Computed values

r²SCAN+U predicts that Ca<sub>2</sub>CrNb<sub>2</sub>O<sub>8</sub> in P-1 has an elastic constant C<sub>45</sub> of 8.5 GPa, an elastic constant C<sub>46</sub> of -0.6 GPa and an elastic constant C<sub>56</sub> of 2.7 GPa. DFT-r2SCAN predicts that Ti<sub>3</sub>Mn<sub>8</sub>In in Cm has a volume per atom of 15 Å^3/atom. DFT-r2SCAN gives aluminate sodalite Ca<sub>4</sub>Al<sub>6</sub>O<sub>12</sub>Te a B/G of 3.05, a compressional wave velocity of 6.96 km/s, a shear sound velocity of 3.33 km/s, a mean acoustic wave velocity of 3.74 km/s, a Debye temperature T<sub>D</sub> of 436 K and a minimum lattice thermal conductivity κ<sub>min</sub> of 1.2 W/mK. DFT-HSE06 gives Tb<sub>7</sub>RuI<sub>12</sub> in R-3 (remark: 4f levels left out) a calculated bandgap energy of 0.2 eV. BEEF-vdW gives a (101)-oriented surface of Nb<sub>2</sub>Pd in I4/mcm (7.9 Å thin film) a density of states N(E) averaged over approximately E<sub>F</sub> ± 0.2 eV of 1.145 states/eV per atom. DFT-HSE06 predicts that NaBi<sub>2</sub>RhO<sub>6</sub> in R3 has a calculated bandgap energy of 1.1 eV. r²SCAN+U gives KTl<sub>2</sub>PuBr<sub>6</sub> in P2<sub>1</sub>/c an average K Bader charge of 0.85 e, an average Tl Bader charge of 0.72 e, an average Pu Bader charge of 1.95 e and an average Br Bader charge of -0.71 e. DFT-r2SCAN predicts that Ca<sub>2</sub>AuAl<sub>7</sub> in P-4m2 has an absorption cross section per unit volume of a small sphere in water from 400 to 700 nm of 9.9 μm²/μm³ and an absorption cross section per unit volume of a small sphere in water from 700 to 1350 nm of 4.7 μm²/μm³. DFT-r2SCAN gives SrCoNi<sub>2</sub> in R-3m an absolute value of eQV_zz/h at the cobalt nucleus of 45.0 MHz, a highest-frequency Co NQR line of 9.64 MHz, an EFG V<sub>zz</sub> (Ni) of 2.17 ×10²¹ V/m², an electric field gradient asymmetry η at the nickel nucleus of 0.00, an absolute value of eQV_zz/h at the nickel nucleus of 8.49 MHz and a highest-frequency Ni NQR line of 4.24 MHz. r²SCAN+rVV10 gives CdIn<sub>2</sub>GeP<sub>4</sub> in I-42m a formation energy of -0.2 eV/atom. r²SCAN+U gives CuCd<sub>2</sub>V<sub>2</sub>O<sub>8</sub> in P-1 a volume per atom of 13 Å^3/atom. DFT-r2SCAN gives RhAu2Sn4 in C2/m an interband imaginary permittivity ε″ at 0.5 eV of 86, an interband imaginary permittivity ε″ at 0.75 eV of 58, an interband imaginary permittivity ε″ at 1 eV of 36, an interband imaginary permittivity ε″ at 1.25 eV of 34, an interband imaginary permittivity ε″ at 1.5 eV of 28 and an interband imaginary permittivity ε″ at 2 eV of 24. DFT-r2SCAN predicts that Cr<sub>5</sub>Ge<sub>3</sub>C in P6<sub>3</sub>/mcm has an EFG V<sub>zz</sub> (Ge) of 9.28 ×10²¹ V/m², an electric field gradient asymmetry η at the germanium nucleus of 0.86, an absolute value of eQV_zz/h at the germanium nucleus of 44.0 MHz, a highest-frequency Ge NQR line of 6.87 MHz, an EFG V<sub>zz</sub> (C) of -0.46 ×10²¹ V/m² and an electric field gradient asymmetry η at the carbon nucleus of 0.00. r²SCAN + SOC gives CaP7 in P21/c (remark: The undoped crystal's own electrons and holes change the coefficient by 10 μV/K or more up to 10¹⁸ per cm³ at 900 K, and the second set's often at heavier doping and lower temperature too. Those values hang on the gap, and on giving electrons and holes the same relaxation time. r2SCAN usually makes a gap too narrow. HSE06 gives these bands a gap of 1.62 eV) a relaxation-time-normalized electrical conductivity of the undoped crystal along its most conductive axis at 600 K of 8.8e-05 ×10¹⁸ per Ω m s, a relaxation-time-normalized electrical conductivity of the undoped crystal along its most conductive axis at 900 K of 0.0069 ×10¹⁸ per Ω m s, an intrinsic conductivity per relaxation time σ/τ at 600 K along the second most conductive axis of 8.3e-05 ×10¹⁸ per Ω m s, an intrinsic conductivity per relaxation time σ/τ at 900 K along the second most conductive axis of 0.0068 ×10¹⁸ per Ω m s, a σ<sub>3</sub>/τ (undoped, 600 K) of 4.8e-05 ×10¹⁸ per Ω m s and a σ<sub>3</sub>/τ (undoped, 900 K) of 0.0038 ×10¹⁸ per Ω m s. r²SCAN+rVV10 gives a (103)-oriented surface of SbTe<sub>3</sub> in P4/mmm a surface energy γ of 0.3 J/m². DFT-r2SCAN gives Sc<sub>2</sub>HfIr<sub>3</sub> in P4/mmm an energy width ΔE of the hyperbolic window of 0.00 eV and a mean interband ε″ (800–2500 nm) of 31. DFT-r2SCAN gives AgNi<sub>2</sub>IO<sub>6</sub> in R3 (ε<sub>biax</sub> = -1% in the (0001) plane) (remark: not the ground state) a calculated bandgap energy of 0.6 eV. r²SCAN+rVV10 gives UBr2F2 in C2/m, no. 12 a net spin moment of 0.4 Bohr magnetons per atom. DFT-r2SCAN gives Ca<sub>12</sub>MgZn<sub>6</sub> in Im-3 a real part of the dielectric function at 633 nm of -10 and an Im(ε) at 633 nm of 5.7. DFT-HSE06 gives WSi2O6 in C2/c a largest sphere-integrated W moment magnitude of 0.90 μ_B. r²SCAN + SOC predicts that holes in SrCaGa4O8 in Imm2 has a thermopower at 300 K for a doping level of 1e+18 cm⁻³ of 711 μV K⁻¹, a thermopower at 300 K for a doping level of 1e+19 cm⁻³ of 512 μV K⁻¹, a thermopower at 300 K for a doping level of 1e+20 cm⁻³ of 316 μV K⁻¹ and a thermopower at 300 K for a doping level of 1e+21 cm⁻³ of 132 μV K⁻¹. r²SCAN with hybrid band edges predicts that Ba<sub>0.6</sub>Sc<sub>0.4</sub>O<sub>1.2</sub>/GaN (remark: a learned potential made the glass) has a hole injection barrier of 0.196 eV. DFT-r2SCAN gives Ni<sub>3</sub>As<sub>2</sub>Se<sub>2</sub> in C2/m a Ni-3d N(E<sub>F</sub>) per eV per Ni atom of 0.62, an As-4s N(E<sub>F</sub>) per eV per As atom of 0.085, an As-4p N(E<sub>F</sub>) per eV per As atom of 0.37 and a Se-4p N(E<sub>F</sub>) per eV per Se atom of 0.48. DFT-HSE06 predicts that BaCaMgSb2 in Cmc2_1, no. 36 has a calculated bandgap energy of 0.8 eV.